Computed values

Formula & Symmetry & Method & Remark & Result \\
\hline
PdSn2 & I41/acd & B3LYP & - & volume of the unit cell 1111 Å³; number of atoms in the cell 48 \\
cubic Ba$_4$As$_3$ & I$\bar{4}$3d & r2SCAN+rVV10 & - & volume of the unit cell (Z = 4) 974.1 Å³; volume per atom 34.79 Å³ \\
YU3Bi4 & Pm-3m & PET-OMat-S (machine-learned potential) & - & volume of the unit cell 259.2 Å³; number of formula units Z 1; volume per atom 32.40 Å³ \\
Mo5NiP2 & P-4 & r2SCAN+rVV10 & - & volume of the unit cell (Z = 4) 441.9 Å³; volume per atom 13.81 Å³ \\
Ba2HfSiO6 & Fm-3m & DFT-HSE06 & - & volume of the unit cell 494.0 Å³; number of atoms in the cell 40 \\
trigonal InAl$_3$N$_3$As & P3m1 & DFT-r2SCAN & - & volume of the unit cell (Z = 1) 114.2 Å³ \\
tetragonal WIn$_2$OF$_5$ & I4mm & DFT-r2SCAN & - & volume of the unit cell (Z = 2) 332.8 Å³; volume per atom 18.49 Å³ \\
hexagonal CoFe & P$\bar{6}$m2 & PET-OMat-S (machine-learned potential) & not the ground state & volume of the unit cell (2 atoms) 19.98 Å³ \\
monoclinic indium metal & C2/m & PET-OMAD-S (machine-learned potential) & - & volume of the unit cell 153.9 Å³; number of atoms in the cell 6 \\
cubic Ga$_2$WN$_4$ & Fd$\bar{3}$m & DFT-r2SCAN & - & volume of the unit cell 602.6 Å³; number of atoms in the cell 56 \\
orthorhombic Cu$_2$GeSeTe$_2$ & Cmc2$_1$ & DFT-PBEsol & - & volume of the unit cell 587.2 Å³; number of atoms in the cell 24 \\
rock-salt potassium iodide & - & PBE+D3(BJ) & - & volume of the unit cell 344.4 Å³; number of atoms in the cell 8 \\
orthorhombic Sc$_3$W$_2$Se & Immm & DFT-r2SCAN & - & volume of the unit cell 237.6 Å³; number of atoms in the cell 12 \\
rhombohedral PbGe$_2$Si$_5$ & R3m & SevenNet-0 (machine-learned potential) & - & volume of the unit cell (hexagonal axes, 24 atoms) 566.0 Å³; volume per atom 23.58 Å³ \\
tetragonal CaLa$_4$Te$_5$ & I4/mmm & DFT-PBEsol & - & volume of the unit cell 646.7 Å³; number of atoms in the cell 20; volume per atom 32.33 Å³ \\
cubic diindium monoxide & Pn$\bar{3}$m & PET-MAD-S 1.6 (machine-learned potential) & - & volume of the unit cell 124.0 Å³; number of formula units Z 2 \\